Simulation summary

Task: estimate the DFT (r2SCAN) result for Ti₂Mo in C2/m.
Answer: shear modulus 57.5 GPa, Young's modulus E 153 GPa, Poisson's coefficient ν 0.33, ρ_calc 6.50 g/cm3, bulk modulus 150 GPa and elastic anisotropy (universal index) 0.47

Task: estimate the DFT (r2SCAN) result for PbThI₆ in P-31c.
Answer: shear modulus 4 GPa and Young's modulus E 9 GPa

Task: estimate the DFT (r2SCAN) result for La₂Pt₃CuP₄ in P-4m2.
Answer: calculated band gap with SOC 0.00 eV

Q: What does r2SCAN+rVV10 give for the (1 0 0) RbBaTaS₄ surface in Pnma (top layer S (out of BaS), then Ba)?
A: The surface energy is 0.52 J/m^2.